Formula & Symmetry & Theory & Result \\
\hline
CaZn2P2 & P-3m1, no. 164 & r²SCAN & elastic modulus c11 161 GPa; elastic modulus c12 39.2 GPa; elastic modulus c13 34.7 GPa; elastic modulus c33 133 GPa; elastic modulus c44 40.6 GPa; elastic modulus c14 5.2 GPa \\
CaZn2TeO6 & R3, no. 146 & r²SCAN & elastic modulus c11 240 GPa; elastic modulus c12 119 GPa; elastic modulus c13 84.7 GPa; elastic modulus c33 198 GPa; elastic modulus c44 53.4 GPa; elastic modulus c14 -2.0 GPa \\
Nb2Fe3Ru & P63/mmc, no. 194 & r²SCAN & elastic modulus c11 277 GPa; elastic modulus c12 153 GPa; elastic modulus c13 123 GPa; elastic modulus c33 341 GPa; elastic modulus c44 62.6 GPa \\
TlEr2Cu3S5 & Cmcm, no. 63 & r²SCAN & elastic modulus c44 27.2 GPa; elastic modulus c55 31.2 GPa; elastic modulus c66 33.5 GPa \\
Bi2TeS2 & R3m & r2SCAN+rVV10 and r2SCAN & elastic modulus c11 88.8 GPa; elastic modulus c12 24.7 GPa; elastic modulus c13 19.4 GPa; elastic modulus c33 35.9 GPa; elastic modulus c44 16.7 GPa; elastic modulus c14 -8.5 GPa \\
Hf4C2N & C2/m & r²SCAN & elastic modulus c46 -22.0 GPa \\
Li2AlO(BO3) & P21/c & r²SCAN & elastic modulus c44 50.1 GPa; elastic modulus c55 55.8 GPa; elastic modulus c66 46.6 GPa; elastic modulus c15 35.8 GPa; elastic modulus c25 4.4 GPa; elastic modulus c35 37.3 GPa \\
La2GaGe2 & C2/m, no. 12 & r²SCAN & elastic modulus c44 69.4 GPa; elastic modulus c55 32.7 GPa; elastic modulus c66 34.0 GPa; elastic modulus c15 -14.0 GPa; elastic modulus c25 5.8 GPa; elastic modulus c35 -6.3 GPa \\
Zr3TiSb4 & R3 & r²SCAN & elastic modulus c11 188 GPa; elastic modulus c12 68.7 GPa; elastic modulus c13 74.6 GPa; elastic modulus c33 170 GPa; elastic modulus c44 66.4 GPa; elastic modulus c14 13.0 GPa \\
BaMgAuGa2 & Imm2, no. 44 & r²SCAN & elastic modulus c44 34.0 GPa; elastic modulus c55 34.2 GPa; elastic modulus c66 22.0 GPa \\
Y2RhIrSi2 & Pmc21, no. 26 & r²SCAN & elastic modulus c44 77.6 GPa; elastic modulus c55 87.7 GPa; elastic modulus c66 102 GPa \\
Ca3LaIr8 & P3m1 & r²SCAN & elastic modulus c11 309 GPa; elastic modulus c12 144 GPa; elastic modulus c13 113 GPa; elastic modulus c33 300 GPa; elastic modulus c44 56.8 GPa; elastic modulus c14 0.0 GPa \\
TiPt5Si & P4/mmm, no. 123 & r²SCAN & elastic modulus c11 357 GPa; elastic modulus c12 209 GPa; elastic modulus c13 174 GPa; elastic modulus c33 385 GPa; elastic modulus c44 103 GPa; elastic modulus c66 144 GPa \\
Zr2V3Fe & R-3m & r²SCAN & elastic modulus c11 200 GPa; elastic modulus c12 72.4 GPa; elastic modulus c13 88.1 GPa; elastic modulus c33 157 GPa; elastic modulus c44 41.9 GPa; elastic modulus c14 11.9 GPa \\
La3MgBi5 & P63/mcm & r2SCAN+rVV10 & elastic modulus c11 84.4 GPa; elastic modulus c12 53.6 GPa; elastic modulus c13 32.2 GPa; elastic modulus c33 98.6 GPa; elastic modulus c44 10.9 GPa \\
Ti2TaNb & F-43m & r²SCAN & elastic modulus c11 186 GPa; elastic modulus c12 121 GPa; elastic modulus c44 26.9 GPa \\
Sc3Se3S & I4132 & r²SCAN & elastic modulus c11 137 GPa; elastic modulus c12 26.3 GPa; elastic modulus c44 37.8 GPa \\
Li2PaWO6 & P-1, no. 2 & r²SCAN & elastic modulus c24 21.6 GPa; elastic modulus c25 8.2 GPa; elastic modulus c26 2.5 GPa; elastic modulus c34 9.6 GPa; elastic modulus c35 -5.9 GPa; elastic modulus c36 -0.8 GPa \\
rubidium calcium tantalate & P4/mmm, no. 123 & r²SCAN & elastic modulus c11 317 GPa; elastic modulus c12 33.6 GPa; elastic modulus c13 45.3 GPa; elastic modulus c33 124 GPa; elastic modulus c44 5.7 GPa; elastic modulus c66 69.1 GPa \\
Sr2Pt4GaGe3 & P-4m2, no. 115 & r²SCAN & elastic modulus c11 160 GPa; elastic modulus c12 59.9 GPa; elastic modulus c13 104 GPa; elastic modulus c33 149 GPa; elastic modulus c44 39.0 GPa; elastic modulus c66 7.0 GPa \\
Mn2Pd8As & P4/mmm, no. 123 & r²SCAN & elastic modulus c11 218 GPa; elastic modulus c12 128 GPa; elastic modulus c13 133 GPa; elastic modulus c33 210 GPa; elastic modulus c44 73.6 GPa; elastic modulus c66 78.1 GPa \\
ScMgMo & P4/nmm, no. 129 & r²SCAN & elastic modulus c11 189 GPa; elastic modulus c12 30.6 GPa; elastic modulus c13 48.4 GPa; elastic modulus c33 78.8 GPa; elastic modulus c44 60.6 GPa; elastic modulus c66 28.7 GPa \\
PdNF & P-1, no. 2 & r2SCAN+rVV10 & elastic modulus c24 4.4 GPa; elastic modulus c25 2.5 GPa; elastic modulus c26 -23.8 GPa; elastic modulus c34 46.8 GPa; elastic modulus c35 6.2 GPa; elastic modulus c36 3.3 GPa \\
SrMgCuGa2 & Imm2, no. 44 & r²SCAN & elastic modulus c44 40.4 GPa; elastic modulus c55 34.6 GPa; elastic modulus c66 30.5 GPa \\